Simulation summary

At the DFT-r2SCAN level, hexagonal PbTaSe2 (No. 187) shows an interband ε2 (3 eV) of 9.8 and an interband ε2 (5 eV) of 12.
At the DFT-r2SCAN level, cubic YNi4Al (No. 216) shows an interband ε2 (0.5 eV) of 137, an interband ε2 (0.75 eV) of 53, an interband ε2 (1 eV) of 50, an interband ε2 (1.25 eV) of 40, an interband ε2 (1.5 eV) of 32 and an interband ε2 (2 eV) of 12.
According to DFT-r2SCAN, tetragonal Ba2AgAu3Sn4 (No. 115) has an interband ε2 (0.5 eV) of 58, an interband ε2 (0.75 eV) of 27, an interband ε2 (1 eV) of 20, an interband ε2 (1.25 eV) of 20, an interband ε2 (1.5 eV) of 18 and an interband ε2 (2 eV) of 11.
According to DFT-r2SCAN, monoclinic YAu6Ga2 (No. 12) has an interband ε2 (0.5 eV) of 104, an interband ε2 (0.75 eV) of 51, an interband ε2 (1 eV) of 45, an interband ε2 (1.25 eV) of 37, an interband ε2 (1.5 eV) of 27 and an interband ε2 (2 eV) of 18.
At the DFT-r2SCAN level, tetragonal Sc2CrGaC (No. 123) shows an interband ε2 (0.5 eV) of 14, an interband ε2 (0.75 eV) of 15, an interband ε2 (1 eV) of 21, an interband ε2 (1.25 eV) of 14, an interband ε2 (1.5 eV) of 12 and an interband ε2 (2 eV) of 16.
At the DFT-r2SCAN level, hexagonal TiCoAl (No. 194) shows an interband ε2 (0.5 eV) of 23, an interband ε2 (0.75 eV) of 32, an interband ε2 (1 eV) of 30, an interband ε2 (1.25 eV) of 32, an interband ε2 (1.5 eV) of 27 and an interband ε2 (2 eV) of 29.
According to DFT-r2SCAN, hexagonal ordered Mg0.625Zn0.375 (No. 193) has an interband ε2 (3 eV) of 4.3 and an interband ε2 (5 eV) of 1.2.
At the DFT-r2SCAN level, rhombohedral Ta2V3Ru (No. 166) shows an interband ε2 (0.5 eV) of 50, an interband ε2 (0.75 eV) of 37, an interband ε2 (1 eV) of 35, an interband ε2 (1.25 eV) of 32, an interband ε2 (1.5 eV) of 38 and an interband ε2 (2 eV) of 42.
At the DFT-r2SCAN level, rhombohedral CaCoGa2 (No. 166) shows an interband ε2 (0.5 eV) of 54, an interband ε2 (0.75 eV) of 54, an interband ε2 (1 eV) of 44, an interband ε2 (1.25 eV) of 30, an interband ε2 (1.5 eV) of 21 and an interband ε2 (2 eV) of 11.
According to DFT-r2SCAN, TiNb2Pd (P4mm) has an interband ε2 (0.5 eV) of 79, an interband ε2 (0.75 eV) of 84, an interband ε2 (1 eV) of 62, an interband ε2 (1.25 eV) of 44, an interband ε2 (1.5 eV) of 40 and an interband ε2 (2 eV) of 29.
According to DFT-r2SCAN, orthorhombic La2In3Sn (No. 25) has an interband ε2 (3 eV) of 16 and an interband ε2 (5 eV) of 8.3.
At the DFT-r2SCAN level, hexagonal Sc3NiIn (No. 194) shows an interband ε2 (0.5 eV) of 47, an interband ε2 (0.75 eV) of 39, an interband ε2 (1 eV) of 32, an interband ε2 (1.25 eV) of 23, an interband ε2 (1.5 eV) of 23 and an interband ε2 (2 eV) of 20.